1. ε-NTi2 in P42/mnm: HSE06 conventional cell volume (Z = 2) 72.40 Å³
2. CrGeO6Ru in P42nm: r²SCAN+U conventional cell volume 179.3 Å³, number of formula units Z 2
3. AlCaIn5 in P4/mmm: PET-MAD-S 1.6 (machine-learned potential) conventional cell volume (Z = 1) 178.5 Å³
4. Ga2OsY in Cmcm: r2SCAN conventional cell volume 293.9 Å³, number of formula units Z 4
5. Ag4CoFePd6 in I4/mmm: PET-OMat-S (machine-learned potential) (remark: not the ground state) conventional cell volume (24 atoms) 372.0 Å³
6. CsCaLaI6 in P312: LDA (remark: doubtful: it relaxed to a cell whose proportions differ from the given one's by over 8%) conventional cell volume 424.8 Å³, number of formula units Z 1
7. zinc-blende GaAs in F-43m: MACE-MPA-0 (machine-learned potential) conventional cell volume 189.0 Å³, number of formula units Z 4
8. HfNI in P4/nmm: rVV10 conventional cell volume (6 atoms) 134.1 Å³
9. Co2Ni2O5Zn in Immm: r²SCAN+U conventional cell volume (Z = 2) 189.4 Å³, volume per atom 9.470 Å³
10. Ba6I3RhSe2 in C2/m: r²SCAN+rVV10 conventional cell volume (Z = 2) 946.8 Å³
11. S4SiV2 in Fd-3m: r²SCAN+rVV10 conventional cell volume 977.2 Å³, number of atoms in the cell 56
12. CsSnBrI2 perovskite in P4/mmm: r2SCAN conventional cell volume 228.3 Å³, number of atoms in the cell 5
13. B2Pd6Sn in C2/m: r2SCAN conventional cell volume (Z = 2) 260.6 Å³, volume per atom 14.48 Å³
14. Al3GaP2Sb2 in Pm: r2SCAN conventional cell volume 196.6 Å³, number of formula units Z 1, volume per atom 24.57 Å³
15. ordered HgS0.5Se0.5 in R-3m: PBE conventional cell volume (hexagonal axes) 276.6 Å³, number of atoms in the cell 12, volume per atom 23.05 Å³
16. K2ClBr in R-3m: TPSS conventional cell volume (hexagonal axes, 12 atoms) 427.6 Å³
17. GePb2SSn2Te4 in Imm2: r2SCAN conventional cell volume 633.5 Å³, number of atoms in the cell 20
18. CaCdZn in Ima2: PBE conventional cell volume 288.6 Å³, number of formula units Z 4, volume per atom 24.05 Å³
19. Cs4RbBiNbO3 in Pca21: r²SCAN+rVV10 conventional cell volume (40 atoms) 1568 Å³
20. βII-Li3O4V: r²SCAN+rVV10 conventional cell volume 165.4 Å³, number of formula units Z 2
21. AuMgRbS2 in Cmme: SOGGA conventional cell volume 490.2 Å³, number of formula units Z 4, volume per atom 24.51 Å³
22. Be2S4Se3Zn5 in R3m: HSE06 conventional cell volume (hexagonal axes) 815.4 Å³, number of atoms in the cell 42
23. Ba3C11O2 in C2/m: r2SCAN conventional cell volume (Z = 4) 1006 Å³
24. CdAlSbSe in Pmn21: r²SCAN+rVV10 conventional cell volume (Z = 2) 228.4 Å³, volume per atom 28.55 Å³
25. Ba2BiSb3 in C2/m: PBEsol conventional cell volume (12 atoms) 390.8 Å³
26. HfMgPt2Sb2 in Pmn21: r²SCAN+rVV10 conventional cell volume (Z = 2) 240.1 Å³
27. CdGa4Sb4Te in Cm: r2SCAN conventional cell volume 599.8 Å³, number of formula units Z 2, volume per atom 29.99 Å³
28. CsPS2 in R-3m: vdW-DF-C09 conventional cell volume (hexagonal axes) 283.3 Å³, number of atoms in the cell 12
29. baddeleyite-type O2Ti in P21/c: r2SCAN conventional cell volume (12 atoms) 116.1 Å³, volume per atom 9.673 Å³
30. Sr3Zn in P4/mmm: PBEsol conventional cell volume (Z = 1) 157.3 Å³
31. PdRh2Y3 in P4/mmm: r2SCAN conventional cell volume (6 atoms) 122.5 Å³
32. HfZrO4 in P-4m2: MACE-MPA-0 (machine-learned potential) conventional cell volume (6 atoms) 69.21 Å³, volume per atom 11.53 Å³